crystal & space group & functional & result \\
\hline
TaO$_{2}$I & Cmcm & HSE06 & magnetic moment 0.00 μB/formula unit \\
Ta8Os & I4/mmm & r²SCAN & net magnetic moment 0.00 μB/formula unit \\